Calculated properties

We ran r2SCAN with HSE06 band edges on the aluminum vacancy in AlSnSbO6 [P-31c, no. 163] (remark: further charges may be stable) and found that its unpaired-spin count for q = +2 is 1, its unpaired-spin count for q = +1 is 2, its unpaired-spin count for q = 0 is 1, its unpaired-spin count for q = -1 is 0.00, its unpaired-spin count for q = -2 is 1 and its unpaired-spin count for q = -3 is 0.00. We ran r²SCAN on Ca2LaAg3 [Cmmm, no. 65] and found that its principal component of the electric field gradient at the calcium site is -0.01 ×10²¹ V/m², its principal component of the electric field gradient at the lanthanum site is 4.34 ×10²¹ V/m², its EFG asymmetry parameter η at the La site is 0.34, its magnitude of CQ(La) is 21.6 MHz and its highest NQR transition frequency for La is 4.58 MHz. We ran r²SCAN on LaNi3Rh2 [Cmmm, no. 65] and found that its formation energy from the elements is -0.33 eV/atom. We ran revPBE on filled skutterudite LaFe4Sb12 and found that its C33 is 182 GPa, its C44 is 45.1 GPa and its C66 is 45.1 GPa. We ran r2SCAN+rVV10 on TlBS2 [R-3c, no. 167] and found that its B–S nearest-neighbor distance is 1.78 Å and its Tl–S nearest-neighbor distance is 3.12 Å. We ran r²SCAN on ScPd5B [P4/mmm, no. 123] and found that its mean Bader basin volume V_Bader of Sc is 9.7 Å³, its mean Bader basin volume V_Bader of Pd is 16.5 Å³ and its mean Bader basin volume V_Bader of B is 7.9 Å³. We ran HSE06 with spin–orbit coupling on electrons in the conduction band of Na3AuO2 [P4_2/mnm, no. 136] and found that its maximum S²σ/τ at 300 K is 11 ×10¹⁰ W/(m K² s), its maximum S²σ/τ at 600 K is 25 ×10¹⁰ W/(m K² s) and its maximum S²σ/τ at 900 K is 33 ×10¹⁰ W/(m K² s). We ran r²SCAN on MnP-type ZrTe (at 300 K) (remark: metallic, and in good metals electrons carry most of the heat; the lattice part leaves out scattering by electrons, so may be too high) and found that its electronic thermal conductivity κe at 300 K estimated using the Wiedemann-Franz law is 9.1 W m⁻¹ K⁻¹, its phonon thermal conductivity along the a axis is 8.3 W m⁻¹ K⁻¹, its phonon thermal conductivity along b is 7.1 W m⁻¹ K⁻¹ and its κL,c is 5.8 W m⁻¹ K⁻¹.